DFT results

We ran r2SCAN+rVV10 on BaLa$_{5}$S$_{6}$ (C2/m) and found that its band centre from the Fermi level (filled shells, S 3p) is -4.50 eV.

We ran r2SCAN meta-GGA on Y$_{4}$CTe$_{2}$S (P2/m) and found that its band centre from the Fermi level (filled shells, Te 5p) is -3.63 eV, its electrons per atom (filled shells, S 3p) is 4.6 and its band centre from the Fermi level (filled shells, S 3p) is -5.27 eV.

When Cs$_{3}$RbPu$_{2}$Br$_{9}$ (C2/m) is calculated with r2SCAN+U, the band centre from the Fermi level (filled shells, Pu 5f) is -1.41 eV, the electrons per atom (filled shells, Br 4p) is 5.5 and the band centre from the Fermi level (filled shells, Br 4p) is -4.38 eV.

We ran r2SCAN meta-GGA on La$_{2}$W$_{2}$Si$_{2}$C (C2/m) and found that its band centre from the Fermi level (filled shells, Si 3p) is -3.00 eV, its electrons per atom (filled shells, C 2p) is 3.2 and its band centre from the Fermi level (filled shells, C 2p) is -3.24 eV.

We ran r2SCAN+rVV10 on Sn6As5 (C2/m) and found that its band centre from the Fermi level (filled shells, As 4p) is -3.36 eV.

We ran r2SCAN meta-GGA on Y$_{6}$AlSe$_{3}$S$_{2}$ (C2/m) and found that its band centre from the Fermi level (filled shells, S 3p) is -5.46 eV.